Simulation summary

## AuBaGe2Zn (I-4m2)
r²SCAN results
Poisson's ratio σ: 0.31
volumetric mass density: 8.17 g/cm³
bulk modulus: 66.8 GPa